| Crystal | Symmetry | Theory | Result |
|---|---|---|---|
| BeGa2O4 | No. 227 | r2SCAN | volume of the conventional unit cell (56 atoms) 501.8 Å³ |
| Cu3Pd2PtO6 | No. 53 | r2SCAN | conventional cell volume 279.4 Å³; number of formula units Z 2 |
| Ta2VW3 | No. 65 | PBE | volume of the unit cell (Z = 2) 194.4 Å³ |
| germanium-III | - | PBE | unit cell volume 258.9 Å³; number of atoms in the cell 12; volume per atom 21.57 Å³ |
| YRu2In2C | No. 123 | SevenNet-0 (machine-learned potential) | unit cell volume (6 atoms) 108.7 Å³; volume per atom 18.12 Å³ |
| BaCu2(PO4)2·H2O | P212121 | r²SCAN+U | volume of the unit cell (Z = 4) 735.4 Å³ |
| TaCo3 | No. 166 | EAM (force field) | unit cell volume (hexagonal axes) 441.3 Å³; number of formula units Z 9 |
| TiGeO3 | R-3 | r²SCAN+rVV10 | cell volume (hexagonal axes) 413.7 Å³; number of formula units Z 6; volume per atom 13.79 Å³ |
| Cu2ScAlO4 | No. 12 | MACE-MPA-0+D3(BJ) (machine-learned potential) | volume of the unit cell (Z = 2) 182.3 Å³ |
| BaSrHgAs2 | No. 36 | PET-OMat-S (machine-learned potential) | cell volume 625.3 Å³; number of formula units Z 4 |
| SrCaBN2F | No. 160 | r2SCAN | conventional cell volume (hexagonal axes) 293.0 Å³; number of formula units Z 3 |
| BaBi2O4 | C2/c | r²SCAN+U | volume of the conventional unit cell (Z = 16) 2458 Å³ |
| RbLi2AsBr6 | R-3 | PET-OMAD-S (machine-learned potential) | unit cell volume (hexagonal axes) 945.3 Å³; number of formula units Z 3; volume per atom 31.51 Å³ |
| lithium scandium bromide | No. 12 | r2SCAN | cell volume (Z = 2) 501.4 Å³ |
| Sr2Co4GaSi3 | No. 99 | r2SCAN | unit cell volume 168.6 Å³; number of atoms in the cell 10; volume per atom 16.86 Å³ |
| RbRuIrAs2 | No. 119 | r2SCAN | volume of the conventional unit cell 229.5 Å³; number of atoms in the cell 10 |
| In(CH2N2)(CH3PO3N2)(CH5PO3N2)2(OH)·2H2O | No. 1 | HSE06+D3 | volume of the unit cell 442.1 Å³; number of atoms in the cell 48 |
| NiAl7 | C2/m | PBEsol | unit-cell volume (16 atoms) 239.5 Å³; volume per atom 14.97 Å³ |
| Ca2MgNi2 | No. 71 | r2SCAN | cell volume V 209.0 Å³; number of atoms in the cell 10; volume per atom 20.90 Å³ |
| FeZrSbO6 | P312 | r²SCAN+U | unit-cell volume (Z = 1) 104.1 Å³; volume per atom 11.57 Å³ |
| LaAgAs | No. 194 | r2SCAN | conventional cell volume (Z = 2) 143.6 Å³ |
| TaSSe | No. 160 | optB88-vdW | volume of the conventional unit cell (hexagonal axes, Z = 3) 192.1 Å³ |
| LaFeSnO5 | No. 55 | r²SCAN+U+rVV10 | cell volume V (32 atoms) 418.9 Å³; volume per atom 13.09 Å³ |
| InAlSe2Te | Cm | r²SCAN+D3(BJ) | volume of the conventional unit cell 260.2 Å³; number of atoms in the cell 10; volume per atom 26.02 Å³ |